Formula, Space group, Functional, Remark, Result
Fe2IrP, #82, DFT-r2SCAN, -, unit cell volume (32 atoms) 401.9 Å³
Cs2PuI6, #225, r2SCAN+rVV10, -, volume of the unit cell 1631 Å³; number of atoms in the cell 36
Ta2Nb4Mo5W, #139, DFT-PBEsol, -, conventional cell volume 392.0 Å³; number of atoms in the cell 24; volume per atom 16.33 Å³
RbCoCrTe3, #11, r2SCAN+rVV10, -, cell volume (12 atoms) 351.7 Å³
C4H12N2O8SeU, #12, r2SCAN+rVV10, -, unit cell volume (Z = 4) 1184 Å³
TiSi2C3, #186, DFT-r2SCAN, -, unit cell volume 134.9 Å³; number of atoms in the cell 12
K2PdCl4, I4/mmm, DFT-PBEsol, -, conventional cell volume 365.9 Å³; number of atoms in the cell 14; volume per atom 26.13 Å³
TiO, P-62m, DFT-r2SCAN, -, unit-cell volume 61.54 Å³; number of formula units Z 3; volume per atom 10.26 Å³
In3Ga2P4Sb, #8, MACE-MPA-0 (machine-learned potential), -, cell volume V 519.3 Å³; number of formula units Z 2
ZrTi4N5, #71, PET-MAD-S 1.6 (machine-learned potential), -, volume of the conventional unit cell 202.3 Å³; number of formula units Z 2
Hf4TeS, #38, DFT-r2SCAN, -, unit cell volume 256.2 Å³; number of formula units Z 2
Cd2SnGeP4, Fmm2, PET-OMat-S+D3(BJ) (machine-learned potential), -, volume of the conventional unit cell (32 atoms) 759.0 Å³
VPt2Si3, #26, MACE-MPA-0 (machine-learned potential), -, unit cell volume (Z = 2) 173.7 Å³
La2In3Sn2Pb, #47, DFT-PBE, -, volume of the conventional unit cell (Z = 1) 224.3 Å³
Hf2MnNi2, #71, DFT-PBEsol, -, unit-cell volume 149.4 Å³; number of formula units Z 2
double perovskite barium manganese tungstate, -, DFT-PBE, -, volume of the unit cell (40 atoms) 562.8 Å³; volume per atom 14.07 Å³
IrNiGeSi, #25, MACE-MPA-0 (machine-learned potential), -, cell volume 54.10 Å³; number of atoms in the cell 4; volume per atom 13.53 Å³
Y2InGa5, #139, DFT-PBE, -, cell volume 330.0 Å³; number of formula units Z 2
MnCo7, #225, DFT-r2SCAN, -, unit-cell volume 357.7 Å³; number of atoms in the cell 32
PbLuO2F, Pnma, r2SCAN+rVV10, -, unit cell volume 317.8 Å³; number of atoms in the cell 20; volume per atom 15.89 Å³
Fe6In2N, P4/mmm, DFT-r2SCAN, doubtful, unit-cell volume 115.9 Å³; number of formula units Z 1
Ta8Ru, I4/mmm, DFT-r2SCAN, -, cell volume V 314.1 Å³; number of atoms in the cell 18; volume per atom 17.45 Å³
NaAuTe, #63, r2SCAN+rVV10, -, unit-cell volume (12 atoms) 337.6 Å³
Ag2ZnSnO4, P-3m1, DFT-PBEsol, -, volume of the conventional unit cell 110.7 Å³; number of formula units Z 1